Computed values

[vdW-DF-cx] GeSi3C3Sn [R3m]: volume of the conventional unit cell (hexagonal axes, 24 atoms) = 342.5 Å³, volume per atom = 14.27 Å³
[HSE12] InGa3AsBi3 [R3m]: unit-cell volume (hexagonal axes) = 742.4 Å³, number of atoms in the cell = 24
[DFT-PBE] Cl5 Cs1 Pb1 Sn1 [Fmmm, orthorhombic]: unit-cell volume = 2085 Å³, number of atoms in the cell = 64
[DFT-PBE] B2 Be1 Ni3 [C2/m, monoclinic]: volume of the unit cell = 205.2 Å³, number of atoms in the cell = 24
[hybrid DFT (HSE06)] Co1 Fe5 Ni2 Pd2 [P4/mmm, tetragonal] (remark: doubtful: it relaxed to a cell whose proportions differ from the given one's by over 8%): cell volume (10 atoms) = 129.1 Å³, volume per atom = 12.91 Å³
[r2SCAN+SOC] Nb1 Ru3 [Pmm2, orthorhombic]: cell volume (Z = 1) = 58.14 Å³, volume per atom = 14.53 Å³
[DFT (r2SCAN)] Fe8 Mg1 Ti3 [R3m, rhombohedral] (remark: doubtful): unit cell volume (hexagonal axes, Z = 3) = 482.5 Å³
[DFT (r2SCAN)] Bi7 I1 La7 O32 Pm1 [P1, triclinic]: unit cell volume = 709.9 Å³, number of atoms in the cell = 48
[PET-OMat-S (machine-learned potential)] B1 In3 N6 Y2 [Cm, monoclinic]: unit cell volume = 358.4 Å³, number of formula units Z = 2
[DFT (r2SCAN)] Cs1 F2 Hg1 [I-4m2, tetragonal]: unit cell volume = 1298 Å³, number of atoms in the cell = 48
[MACE-MPA-0 (machine-learned potential)] Rh2CuAl [P4/mmm]: volume of the unit cell = 53.43 Å³, number of formula units Z = 1, volume per atom = 13.36 Å³
[DFT (r2SCAN)] Li1 Na1 O4 W1 [I-4, tetragonal]: unit-cell volume = 224.5 Å³, number of formula units Z = 2, volume per atom = 16.03 Å³
[DFT (r2SCAN)] MgHg4S2Se3 [Imm2]: volume of the conventional unit cell = 550.3 Å³, number of formula units Z = 2, volume per atom = 27.52 Å³
[MACE-MPA-0 (machine-learned potential)] B3 MgS: conventional cell volume = 185.9 Å³, number of formula units Z = 4
[DFT (r2SCAN)] Mo1 V4 [I4/m, tetragonal]: unit cell volume (Z = 2) = 137.5 Å³
[MACE-MPA-0 (machine-learned potential)] Zr6C3O2 [C2/m]: cell volume V (22 atoms) = 306.3 Å³, volume per atom = 13.92 Å³
[hybrid DFT (HSE06)] Au2 Pt7 [P-31m, trigonal]: cell volume V = 140.6 Å³, number of formula units Z = 1
[vdW-DF3-opt2] Re1 Ta1 [Pm-3m, cubic]: unit-cell volume (Z = 1) = 32.29 Å³
[hybrid DFT (HSE06)] Ge2 Si1 Ti3 Zr3 [P-62m, hexagonal]: cell volume = 160.0 Å³, number of atoms in the cell = 9
[r2SCAN+rVV10] Ag4MnO3S [P1]: volume of the unit cell = 1055 Å³, number of formula units Z = 8
[MS-PBEl] AlB2-type YB2: cell volume V = 36.48 Å³, number of atoms in the cell = 3
[DFT (r2SCAN)] Hf1 O6 Pb2 Zr1 [Cm, monoclinic]: unit cell volume = 290.2 Å³, number of formula units Z = 2
[r2SCAN+D4] F4 Si1 [I-43m, cubic]: unit-cell volume (10 atoms) = 147.6 Å³
[DFT-PBE] B2 Co1 Ni1 [Pmc2_1, orthorhombic]: conventional cell volume = 63.47 Å³, number of atoms in the cell = 8
[PET-MAD-S 1.6 (machine-learned potential)] Al2 Si2 Ti1 [P-3m1, trigonal]: unit-cell volume (Z = 1) = 84.30 Å³
[DFT (r2SCAN)] Ag1 As1 O3 [C2/c, monoclinic]: unit cell volume = 572.0 Å³, number of formula units Z = 8
[vdW-DF2] delafossite CoPdO2 [R-3m]: unit cell volume (hexagonal axes) = 136.7 Å³, number of atoms in the cell = 12
[r2SCAN+rVV10] NiAs-type TiSb: volume of the unit cell = 87.24 Å³, number of atoms in the cell = 4
[DFT (r2SCAN)] Ge5 Sc2 Te1 Zr1 [Pmmn, orthorhombic]: unit-cell volume = 362.5 Å³, number of formula units Z = 2, volume per atom = 20.14 Å³
[DFT-PBEsol] SrYAl4 [I-4m2]: unit cell volume (Z = 2) = 289.2 Å³
[DFT-PBEsol] Ge1 S2 Sr1 [R-3m, rhombohedral]: volume of the unit cell (hexagonal axes, 12 atoms) = 277.4 Å³
[DFT (r2SCAN)] Y2GaBr [P-3m1]: volume of the unit cell = 110.2 Å³, number of formula units Z = 1